First-principles data

With r2SCAN meta-GGA, we obtain for SrAg6Zn2 (space group P4/mmm) a minimum Zn–Zn interatomic distance of 2.55 Å, a shortest Ag–Zn distance of 2.65 Å, a minimum Ag–Ag interatomic distance of 2.89 Å and a shortest Sr–Zn distance of 3.28 Å.
With r²SCAN+rVV10, we obtain for BaS2 (space group C2/c) a minimum S–S interatomic distance of 2.11 Å and a shortest Ba–S distance of 3.15 Å.
Calculations on UI3Br (space group Cmcm) with r²SCAN+rVV10 yield a shortest U–Br distance of 2.66 Å and a shortest U–I distance of 2.90 Å.
Calculations on Sc2Rh3Al9 (space group C2/c) with r2SCAN meta-GGA yield a shortest Rh–Al distance of 2.48 Å and a shortest Sc–Al distance of 2.93 Å.
With r2SCAN meta-GGA, we obtain for SrNiIrB2 (space group I-4m2) a shortest Ir–B distance of 2.07 Å, a shortest Ni–B distance of 2.07 Å and a shortest Sr–B distance of 3.17 Å.
Calculations on NaGa2PaCl8 (space group P2/m) with r²SCAN+rVV10 yield a shortest Pa–Cl distance of 2.51 Å, a shortest Ga–Cl distance of 2.60 Å and a shortest Na–Cl distance of 2.78 Å.
With r2SCAN meta-GGA, we obtain for RhSn (space group P6/mmm) a shortest Rh–Sn distance of 2.69 Å.
Calculations on MnPt5As (space group P4/mmm) with r2SCAN meta-GGA yield a shortest Pt–As distance of 2.53 Å, a shortest Mn–Pt distance of 2.79 Å and a minimum Pt–Pt interatomic distance of 2.79 Å.
Calculations on C18H14N8 (space group P21/c) with r²SCAN+rVV10 yield a shortest H–N distance of 1.01 Å, a shortest C–H distance of 1.08 Å, a shortest C–N distance of 1.17 Å and a minimum C–C interatomic distance of 1.38 Å.
With r²SCAN+rVV10, we obtain for vacancy-ordered double perovskite Cs2TiBr6 a shortest Ti–Br distance of 2.52 Å and a shortest Cs–Br distance of 3.76 Å.
Calculations on bcc Na with r2SCAN meta-GGA yield a minimum Na–Na interatomic distance of 3.66 Å.
Calculations on BaAg7Zn5 (space group Imm2) with r2SCAN meta-GGA yield a minimum Zn–Zn interatomic distance of 2.61 Å, a shortest Ag–Zn distance of 2.72 Å, a minimum Ag–Ag interatomic distance of 2.79 Å and a shortest Ba–Ag distance of 3.33 Å.